Computed values

| compound | space group | theory | result |
|---|---|---|---|
| BaMg₂In₄Al | #166 | r2SCAN meta-GGA | occupation n_3p per Al atom 2.0; Al 3p-band center vs. E_F (occupied states) -4.20 eV |
| C9H15NOS | P-1 | r2SCAN+rVV10 | occupation n_2p per C atom 2.9; DOS-weighted average of E − E_VBM over occupied C 2p states -4.91 eV; occupation n_1s per H atom 0.7; DOS-weighted average of E − E_VBM over occupied H 1s states -5.34 eV; occupation n_2p per O atom 4.8; DOS-weighted average of E − E_VBM over occupied O 2p states -3.56 eV |
| LaAl2CmO6 | Imm2 | r2SCAN meta-GGA | occupation n_5d per La atom 1.2; DOS-weighted average of E − E_VBM over occupied La 5d states -3.34 eV; occupation n_4f per La atom 0.2; DOS-weighted average of E − E_VBM over occupied La 4f states -2.34 eV; occupation n_3p per Al atom 0.6; DOS-weighted average of E − E_VBM over occupied Al 3p states -4.61 eV |
| La₆SbP₂S₃ | #12 | r2SCAN+rVV10 | occupation n_5d per La atom 2.0; occupation n_4f per La atom 0.2; La 4f-band center vs. E_F (occupied states) -2.35 eV; occupation n_5s per Sb atom 1.4; Sb 5s-band center vs. E_F (occupied states) -9.15 eV; occupation n_5p per Sb atom 3.6 |
| Ag₇SbTe₆ | #146 | r2SCAN+rVV10 | occupation n_4d per Ag atom 9.9; Ag 4d-band center vs. E_F (occupied states) -4.29 eV; occupation n_5s per Sb atom 1.9; Sb 5s-band center vs. E_F (occupied states) -9.00 eV; occupation n_5p per Sb atom 2.7; occupation n_5s per Te atom 1.9 |
| Ca5AgO6 | C2/m | r2SCAN meta-GGA | occupation n_4d per Ag atom 9.6; DOS-weighted average of E − E_VBM over occupied Ag 4d states -3.18 eV; occupation n_2p per O atom 5.3; DOS-weighted average of E − E_VBM over occupied O 2p states -1.81 eV |
| CaMnPdAs₂ | #119 | r2SCAN meta-GGA | occupation n_4p per As atom 4.1; As 4p-band center vs. E_F (occupied states) -3.83 eV |
| PbTiOF₄ | #57 | r2SCAN+rVV10 | occupation n_2p per O atom 4.8; DOS-weighted average of E − E_VBM over occupied O 2p states -1.53 eV; occupation n_2p per F atom 5.6; DOS-weighted average of E − E_VBM over occupied F 2p states -2.53 eV |
| Y₃Ru₂Pt | #123 | r2SCAN meta-GGA | occupation n_4d per Y atom 2.0; Y 4d-band center vs. E_F (occupied states) -2.09 eV; occupation n_4d per Ru atom 7.5; Ru 4d-band center vs. E_F (occupied states) -1.49 eV; occupation n_5d per Pt atom 9.0; Pt 5d-band center vs. E_F (occupied states) -3.32 eV |
| Hf6MnBi2 | P-62m | r2SCAN meta-GGA | occupation n_5d per Hf atom 3.1; Hf 5d-band center vs. E_F (occupied states) -1.93 eV; occupation n_3d per Mn atom 5.7; Mn 3d-band center vs. E_F (occupied states) -2.52 eV; occupation n_6s per Bi atom 1.5; Bi 6s-band center vs. E_F (occupied states) -12.13 eV |
| C₆H₂₀N₄Si | #2 | r2SCAN+rVV10 | occupation n_2p per C atom 3.3; DOS-weighted average of E − E_VBM over occupied C 2p states -5.28 eV |
| U₄Ru₇Ge₆ | #229 | r2SCAN meta-GGA | occupation n_6d per U atom 2.8; U 6d-band center vs. E_F (occupied states) -3.53 eV; occupation n_5f per U atom 2.9; U 5f-band center vs. E_F (occupied states) -0.94 eV; occupation n_4d per Ru atom 7.2; Ru 4d-band center vs. E_F (occupied states) -2.65 eV |
| In2Si2O7 | Fd-3m | r2SCAN meta-GGA | occupation n_5s per In atom 0.5; DOS-weighted average of E − E_VBM over occupied In 5s states -5.89 eV; occupation n_5p per In atom 0.7; DOS-weighted average of E − E_VBM over occupied In 5p states -3.99 eV; occupation n_3p per Si atom 0.9; DOS-weighted average of E − E_VBM over occupied Si 3p states -5.15 eV |
| Ca₂Zn₄GaAl₃ | #115 | r2SCAN meta-GGA | occupation n_3p per Al atom 3.1; Al 3p-band center vs. E_F (occupied states) -2.55 eV |
| Mg₂Rh₅GeB₂ | #127 | r2SCAN meta-GGA | occupation n_2p per B atom 2.5; B 2p-band center vs. E_F (occupied states) -4.83 eV |
| CuInZrS₃ | #11 | r2SCAN meta-GGA | occupation n_3p per S atom 4.7; DOS-weighted average of E − E_VBM over occupied S 3p states -3.41 eV |
| Hf₂TaIr | #123 | r2SCAN meta-GGA | occupation n_5d per Hf atom 3.0; Hf 5d-band center vs. E_F (occupied states) -2.40 eV; occupation n_5d per Ta atom 4.0; Ta 5d-band center vs. E_F (occupied states) -1.57 eV; occupation n_5d per Ir atom 8.0; Ir 5d-band center vs. E_F (occupied states) -3.38 eV |
| CuOsF₆ | #2 | r2SCAN+U | occupation n_3d per Cu atom 9.2; DOS-weighted average of E − E_VBM over occupied Cu 3d states -4.10 eV; occupation n_5d per Os atom 5.3; DOS-weighted average of E − E_VBM over occupied Os 5d states -4.25 eV; occupation n_2p per F atom 5.6; DOS-weighted average of E − E_VBM over occupied F 2p states -5.84 eV |
| BaLaCoNbO₆ | #1 | r2SCAN+U | occupation n_3d per Co atom 7.2; DOS-weighted average of E − E_VBM over occupied Co 3d states -2.56 eV; occupation n_4d per Nb atom 2.6; DOS-weighted average of E − E_VBM over occupied Nb 4d states -4.14 eV; occupation n_2p per O atom 5.0; DOS-weighted average of E − E_VBM over occupied O 2p states -2.69 eV |
| Li3AgS2 | Ibam | r2SCAN meta-GGA | occupation n_4d per Ag atom 9.7; DOS-weighted average of E − E_VBM over occupied Ag 4d states -3.69 eV; occupation n_3p per S atom 5.3; DOS-weighted average of E − E_VBM over occupied S 3p states -2.09 eV |
| SrAu₂In₆ | #123 | r2SCAN meta-GGA | occupation n_5d per Au atom 9.7; Au 5d-band center vs. E_F (occupied states) -4.82 eV; occupation n_5s per In atom 1.3; In 5s-band center vs. E_F (occupied states) -4.91 eV; occupation n_5p per In atom 1.9; In 5p-band center vs. E_F (occupied states) -3.56 eV |
| Sc₈P₃Te₃Se | #166 | r2SCAN meta-GGA | occupation n_3d per Sc atom 1.9; Sc 3d-band center vs. E_F (occupied states) -2.65 eV; occupation n_3p per P atom 4.1; P 3p-band center vs. E_F (occupied states) -3.63 eV; occupation n_5s per Te atom 1.7; Te 5s-band center vs. E_F (occupied states) -12.40 eV |
| CoRh₄Ge₂ | #166 | r2SCAN meta-GGA | occupation n_4p per Ge atom 2.7; Ge 4p-band center vs. E_F (occupied states) -4.31 eV |
| IrZnIn₄ | #140 | r2SCAN meta-GGA | occupation n_5p per In atom 2.1; In 5p-band center vs. E_F (occupied states) -3.56 eV |